Simulation summary

| compound | space group | case | functional | remark | result |
|---|---|---|---|---|---|
| Fm-3m TiN (100) deposited on P4/mmm NbIr (101) | - | - | r2SCAN+rVV10 | - | ideal work of separation (W$_{sep}$) 2.99 J/m2; shortest interfacial contact distance 2.24 Å; ΔΦ (TiN relative to NbIr) -1.57 eV |
| Ag2MnSiS4 | I-4 | start: HSE06 | spin-polarised G0W0 from HSE06 (with r2SCAN+U's spin-orbit coupling added) | - | G0W0(HSE06) quasiparticle gap including SOC 3.36 eV; energy separation between spin-up and spin-down conduction band minima from one-shot GW on HSE06 with spin-orbit interaction 0.00 eV; HSE06+G0W0+SOC energy of the lowest empty d level relative to the conduction band minimum 1.11 eV |
| yttrium copper tungsten oxide (YCuW2O8) | P2/c, #13 | - | r2SCAN | - | B/G ratio 2.74; v$_l$ 4.54 km/s; transverse sound velocity 2.25 km/s; mean sound speed 2.53 km/s; characteristic Debye temperature Θ 327 K; minimum lattice thermal conductivity 0.95 W m-1 K-1 |
| P-3m1 SrZn2P2(10-11) on Fm-3m BaO(100) | - | - | r2SCAN+rVV10 with HSE06 band edges | - | barrier height for holes going from SrZn$_2$P$_2$ to BaO 2.41 eV; barrier height for electrons going from BaO to SrZn$_2$P$_2$ 0.632 eV |
| I-42d CuInS$_2$ (110) with a P4/nmm LaOF (100) overlayer | - | - | r2SCAN+rVV10 with HSE06 band edges | - | barrier height for holes going from LaOF to CuInS$_2$ -2.58 eV; barrier height for electrons going from CuInS$_2$ to LaOF 2.62 eV |
| copper tetracyanonickelate | Cmcm, #63 | - | r2SCAN+rVV10 | - | n(Cu 3d) per atom summed over filled states 9.2; copper 3d band centre (filled states only, valence band top at zero) -3.08 eV; n(Ni 3d) per atom summed over filled states 8.6; nickel 3d band centre (filled states only, valence band top at zero) -1.69 eV; n(C 2p) per atom summed over filled states 2.5; carbon 2p band centre (filled states only, valence band top at zero) -4.13 eV |
| Zr2NiPd | Amm2 | - | r2SCAN | - | interband imaginary permittivity ε″ at 3 eV 16; interband imaginary permittivity ε″ at 5 eV 11 |
| Ni$_3$In$_2$Te$_2$ | R-3m, #166 | - | r2SCAN | - | interband imaginary permittivity ε″ at 3 eV 14; interband imaginary permittivity ε″ at 5 eV 11 |
| KInTe$_2$ | I4/mcm, #140 | - | r2SCAN | - | E$_g$ (r2SCAN, no SOC) 1.32 eV |
| Mg$_2$Co$_3$Sn | P6$_3$/mmc, #194 | - | r2SCAN with spin–orbit coupling | - | cobalt orbital moment m$_{orb}$ for S ∥ c 0.094 μB; μ$_{orb}$ of Co (spins ∥ a) 0.069 μB |
| TaSb$_2$N$_3$ | P4/mmm, #123 | - | PBEsol | - | wavenumber of the lowest-lying optical phonon at the Brillouin zone centre (negative if imaginary) -157.1 cm⁻¹ |
| Ag2ZnSnTeS3 | Cm | - | r2SCAN+rVV10 shifted to the HSE06 gap | - | zero-frequency electronic refractive index 2.73; electronic contribution to the dielectric constant 7.44; n(589 nm) 2.85; long-wavelength refractive-index anisotropy 0.120; birefringence (λ = 589 nm) 0.691; direct absorption edge (α = 1 μm⁻¹) 0.98 eV |
| BaCuS$_3$ | P2$_1$, #4 | - | r2SCAN+rVV10 | - | interband imaginary permittivity ε″ at 0.5 eV 16; interband imaginary permittivity ε″ at 0.75 eV 8.9; interband imaginary permittivity ε″ at 1 eV 4.8; interband imaginary permittivity ε″ at 1.25 eV 4.2; interband imaginary permittivity ε″ at 1.5 eV 2.3; interband imaginary permittivity ε″ at 2 eV 1.7 |
| Cu2FeCl4 | I-42m | - | PBEsol+DMFT | - | maximum PM-phase persistent d-shell moment 3.880 μB; largest instantaneous d-shell moment m$_{inst}$ 3.897 μB |
| GeBi4Te7 | P-3m1 | -1% biaxial strain in the (0001) plane | GFN1-xTB (tight binding) | - | wavenumber of the lowest-lying optical phonon at the Brillouin zone centre (negative if imaginary) -147.7 cm⁻¹ |
| ScNbPd$_2$Sn$_2$ | Pmn2$_1$, #31 | - | r2SCAN | - | electron effective mass along [001] 0.64 m_e; electron effective mass along the a axis 0.91 m_e; m$_e$*[010] 1.5 m_e |
| Na6SnI8 | Fm-3m | - | r2SCAN+rVV10 | - | energy above the convex hull 2 meV per atom; crystal binding energy relative to isolated atoms 2.74 eV atom⁻¹; mass per unit volume 4.05 g/cc; formation energy per atom including spin-orbit coupling -1.264 eV atom⁻¹ |
| SrMg2Al2N4 | Cm | at 600 K | r2SCAN | - | lattice thermal conductivity 6.3 W m-1 K-1; lattice thermal conductivity without isotope scattering 6.4 W m-1 K-1; phonon thermal conductivity for a grain size of 100 nm 4.9 W m-1 K-1; lattice thermal diffusivity (D$_{lat}$) 2.1 mm²/s; volumetric heat capacity at constant volume 3.05 MJ/(m³ K); anharmonic linewidth/frequency (heat-capacity-weighted, %) 2.0 |
| Cs5AgBi2 | R-3m | - | r2SCAN+rVV10 | - | ab-plane effective electron mass 0.20 m_e; electron effective mass along [001] 0.19 m_e |
| Fe6Ga5 | C2/m | at 300 K | r2SCAN | - | cutoff frequency for 50% of the phonon heat transport in 100 nm grains 58 cm⁻¹; cutoff frequency for 90% of the phonon heat transport in 100 nm grains 183 cm⁻¹ |
| La$_5$SbSe$_4$ | I4/mmm, #139 | - | r2SCAN+rVV10 | - | theoretical E$_g$^SOC 0.00 eV |
| GeVO$_4$ | I-4, #82 | - | r2SCAN+U | - | single-crystal elastic constant C11 39.0 GPa; single-crystal elastic constant C12 -5.8 GPa; single-crystal elastic constant C13 16.0 GPa; single-crystal elastic constant C33 58.4 GPa; single-crystal elastic constant C44 9.0 GPa; single-crystal elastic constant C66 10.6 GPa |
| Li$_2$CaSnF$_8$ | I-4, #82 | - | r2SCAN shifted to the HSE06 gap | - | direct absorption edge (α = 1 μm⁻¹) 7.44 eV; theoretical E$_{onset}$ − E$_g$ 0.20 eV; direct absorption edge (α = 10 μm⁻¹) 7.76 eV; direct-transition absorption coefficient α(589 nm) 0.00 per μm; theoretical maximum power conversion efficiency of a 0.5 μm thick solar cell from direct absorption 0.0 % |
| YRhPd$_4$ | Cmmm, #65 | - | r2SCAN | - | bulk modulus K 160 GPa |
| Zr2NiAl | P21/m | - | r2SCAN | - | N_4d(E$_F$) of Zr in states/(eV·Zr atom) 0.95; N_3d(E$_F$) of Ni in states/(eV·Ni atom) 0.45; N_3p(E$_F$) of Al in states/(eV·Al atom) 0.20 |
| LiInUBr6 | P-31c | - | r2SCAN+U | - | U atomic magnetic moment μ(U) 1.98 μB |
| Fe2Zn5 | P3m1 | - | r2SCAN | - | site magnetic moment (max.) 2.93 μB; saturation magnetization 0.62 T; abs((N_↑ − N_↓)/(N_↑ + N_↓)) at E$_F$ 5 %; energy change from FM to the most stable non-FM ordering 30 meV per magnetic atom |
| Zr$_4$GaC$_2$ | Cmcm, #63 | - | r2SCAN | - | Zr-projected ⟨ω$_{ph}$⟩ 186 cm⁻¹; Ga-projected ⟨ω$_{ph}$⟩ 169 cm⁻¹; C-projected ⟨ω$_{ph}$⟩ 490 cm⁻¹ |
| Ag$_2$HgGeSe$_2$S$_2$ | Fmm2, #42 | - | r2SCAN+rVV10 | - | energy separation between the two highest valence bands 0.00 eV |
| P6$_3$/mmc Ti$_3$Al (10-10) deposited on C2/c SrSiO$_3$ (11-1) | - | - | r2SCAN+rVV10 | this method failed a lab check: work of separation | ideal work of separation (W$_{sep}$) 1.29 J/m2 |
| Nb$_2$CoAs | P2$_1$/m, #11 | - | r2SCAN | - | modulus of rigidity 99.7 GPa; E 255 GPa; Poisson coefficient 0.28; mass per unit volume 8.59 g/cc; hydrostatic bulk modulus 189 GPa; universal anisotropy 0.39 |
| LuOs$_2$Al$_{10}$ | Cmcm, #63 | - | r2SCAN | - | unscreened Drude plasma frequency ħω_p 2.17 eV; minimum unscreened plasma energy over polarizations 1.87 eV; position of the lowest plasmon resonance 18.06 eV; solar energy absorption of an opaque layer 44 %; fraction of daylight transmitted by a 10-nm-thick film 14 %; spectral extent of optical hyperbolicity 0.00 eV |